DFT results

r²SCAN gives CsOsTaO6 in Imma a magnetic transition temperature from mean-field theory (MFT) of 223 K, a Weiss temperature of 223 K and a magnon bandwidth of 125 meV.
r²SCAN gives Cr$_{4}$ZrSc in #119 (remark: The state that began with all its spins parallel has lost its moments, and lies 178 meV per spin above this order in r2SCAN, which is far less than parallel spins do in the model. So its spins don't follow the model, and none of these values can be relied on) a magnetic transition temperature from mean-field theory (MFT) of 1660 K, a Weiss temperature of -3040 K, a magnon bandwidth of 513 meV and a lowest spin-wave speed c$_{min}$ of 83 km/s.
r²SCAN+U+rVV10 predicts that MnTlLi$_{2}$Br$_{6}$ in #148 has a magnetic transition temperature from mean-field theory (MFT) of 18 K and a Weiss temperature of -39 K.
r²SCAN predicts that SrIrPt in Imma has a magnetic transition temperature from mean-field theory (MFT) of 43 K, a Weiss temperature of 43 K and a magnon bandwidth of 273 meV.
r²SCAN gives Ru$_{4}$YCa in #216 a magnetic transition temperature from mean-field theory (MFT) of 764 K, a Weiss temperature of 764 K and a magnon bandwidth of 683 meV.
r²SCAN+U+rVV10 gives molybdenum(III) bromide in #193 a magnetic transition temperature from mean-field theory (MFT) of 602 K, a Weiss temperature of -640 K, a magnon bandwidth of 101 meV, a maximum spin wave speed c$_{max}$ of 49 km/s and a lowest spin-wave speed c$_{min}$ of 6.0 km/s.
r²SCAN+U gives CrZnP$_{2}$O$_{7}$ in #2 a magnetic transition temperature from mean-field theory (MFT) of 20 K and a Weiss temperature of -8.4 K.
r²SCAN predicts that CrBaNaH$_{6}$ in #216 has a magnetic transition temperature from mean-field theory (MFT) of 2.4 K, a Weiss temperature of -7.2 K, a magnon bandwidth of 0.83 meV and a maximum spin wave speed c$_{max}$ of 0.49 km/s.
r²SCAN gives VZnMg$_{14}$O$_{16}$ in #47 a magnetic transition temperature from mean-field theory (MFT) of 198 K, a Weiss temperature of -196 K, a magnon bandwidth of 35 meV and a maximum spin wave speed c$_{max}$ of 22 km/s.
r²SCAN predicts that YFe2P2 in I4/mmm (remark: The state that began with all its spins parallel has lost its moments, and lies 7.1 meV per spin above this order in r2SCAN, which is far less than parallel spins do in the model. So its spins don't follow the model, and none of these values can be relied on) has a magnetic transition temperature from mean-field theory (MFT) of 676 K, a Weiss temperature of -1210 K and a magnon bandwidth of 428 meV.